CdY2SiO6 (R-3) | SevenNet-l3i5 (machine-learned potential) | incompressibility: 129 GPa
BaScMg2In2 intermetallic (P-3m1) | PET-OMat-S (machine-learned potential) | incompressibility: 33 GPa
CoSO4 (P3_121) | r2SCAN+U | incompressibility: 29 GPa
magnesium zinc oxide MgZn2O3 (P6_3mc) | r2SCAN meta-GGA | incompressibility: 141 GPa
aluminum ruthenium oxide AlRu2O6 (P321) | r2SCAN meta-GGA | incompressibility: 247 GPa
RbNa2 (P6/mmm) | r2SCAN meta-GGA | incompressibility: 4 GPa
Pd2Pt3Zn3 (Immm) | r2SCAN meta-GGA | incompressibility: 190 GPa
Mo2Ru intermetallic (P-3m1) | MACE-MPA-0 (machine-learned potential) | incompressibility: 278 GPa
bismuth aluminum iridium oxide BiAlIrO6 (P-31c) | r2SCAN meta-GGA | incompressibility: 139 GPa
Hf2Zr2Co2In5 intermetallic (P2/m) | r2SCAN meta-GGA | incompressibility: 102 GPa
In4AlGa5As8Bi2 (C2) | PET-OMat-S (machine-learned potential) | incompressibility: 48 GPa
HfIrPt2 intermetallic (P4/mmm) | r2SCAN meta-GGA | incompressibility: 268 GPa
BaIr intermetallic (P6_3/mmc) | r2SCAN meta-GGA | incompressibility: 63 GPa
La3Fe2Ge2N3 (I4/mmm) | r2SCAN meta-GGA | incompressibility: 126 GPa
La6Bi2Te3Se (C2/m) | r2SCAN+rVV10 | incompressibility: 59 GPa
Lu3NiGa5 intermetallic (P-62m) | r2SCAN meta-GGA | incompressibility: 99 GPa